DFT results

Crystal & Symmetry & Case & Theory & Result \\
\hline
cubic SrF$_2$(110)/tetragonal AgGaS$_2$(101) interface & - & - & r2SCAN+rVV10 with HSE06 band edges & valence offset (film less substrate) -3.44 eV; conduction offset (film less substrate) 3.36 eV \\
BaYCu$_{2}$O$_{5}$ & P4/mmm, no. 123 & - & r2SCAN meta-GGA & theoretical band gap 0.0 eV \\
tetragonal Pd$_8$Pt & I4/mmm, #139 & neutral vacancy on the palladium sublattice (next to 10 Pd and 2 Pt), calculated in a cell of 27 atoms & HSE12 & density of states within about 0.4 eV of the Fermi level 1.069 states/eV per atom \\
Fe2TaGa & Fm-3m & (110) surface & r2SCAN meta-GGA & adsorption energy of O by r2SCAN -2.129 eV \\